Calculated properties

amorphous SiO2/largely crystalline HfO2 with an oxide layer of Sm, at 3.6×10¹⁴ cations/cm² by r2SCAN (remark: a learned potential made the glass; this method failed its lab check) => ΔV<sub>th</sub> -0.344 V, increase in stack thickness 1.385 Å, relative energy per cation (crystalline oxide = 0) -0.278 eV